DFT results

Li3NiCoMnO6 (space group C2) / HSE06 / theoretical energy gap: 3.33 eV
La2Pd2Si (space group C2/c) / r²SCAN / plasma frequency: 1.65 eV / rms Fermi velocity ⟨v_F²⟩^(1/2): 2.78 ×10⁵ m/s / electrical resistivity times electron MFP: 55.1 ×10⁻¹⁶ Ω m² / smallest principal plasma frequency: 1.11 eV / largest intraband plasma frequency: 2.14 eV / ρλ product along the best axis: 35.6 ×10⁻¹⁶ Ω m²
Li2GaAlS4 (space group I-4) / r²SCAN / effective mass of electrons: 0.50 m_0
FeCr2Se4 (0 1 0) surface (space group C2/m), 9.0 Å thick film / MACE-MPA-0 (machine-learned potential) / surface energy: 0.53 J m⁻²
CoPdNi2In (space group P3m1) / PBEsol / cell volume per atom: 14.3 A^3/atom
Re (0001) bonded to Y2SiO5 (−111) / r2SCAN+rVV10 (remark: this method failed a lab check: a work of adhesion's change between two substrates) / work of separation: 1.30 J m⁻² / min(W_sep, 2γ_metal): 1.30 J m⁻² / wetting angle θ: 127 degrees
La2HfZrO7 (space group Cm), at 5 GPa / PBEsol / static relative permittivity: 27.5
FeTi6SbO16 (space group C2/m) / r²SCAN / site magnetic moment (max.): 3.92 μ_B / μ_0M_s: 0.00 T / energy gain of the FM state over the most stable alternative spin configuration: -3 meV per magnetic atom
CuAu-ordered InGaP2 (space group P-4m2), P on the In site (P(In)), at the allowed chemical potentials that minimize its formation energy / r2SCAN with HSE06 band edges / midgap formation energy: 1.73 eV
Ag3Cu3V2Te8 (space group R3m) / r²SCAN / modulus of rigidity: 13 GPa / Young's modulus: 33 GPa
Y2IrGeSi (space group C2/m) / r²SCAN / total spin moment M_spin with spin–orbit coupling (SOC): 0.50 μB per formula unit
Mg3InN (space group Pm-3m) / r²SCAN (remark: metallic, and in good metals electrons carry most of the heat) / ratio of bulk to shear moduli (K/G): 1.51 / v_l: 5.97 km/s / v_t: 3.54 km/s / Debye-averaged speed of sound: 3.92 km/s / Debye temperature θ_D: 458 K / κ_L,min: 1.1 W/m-K
Ca2Sb2O6(O2) (space group P-1) / r2SCAN shifted to the HSE06 gap / n(0): 1.77 / electronic part of the relative permittivity (ε_el): 3.12 / index of refraction at 589 nm: 1.79 / long-wavelength birefringence: 0.106 / 589 nm birefringence: 0.112 / reciprocal dispersive power: 44
Na2NiMnO4 (space group P2/m) / r2SCAN+U / energy above the convex hull: 20 meV atom⁻¹ / mass density: 4.62 g/cm^3
ZrNO4 (space group P-1) / r2SCAN+rVV10 / net spin moment: 0.00 μB per atom
BaSe2O5 (space group P2_1/c) / r²SCAN / cell volume per atom: 16.4 A^3/atom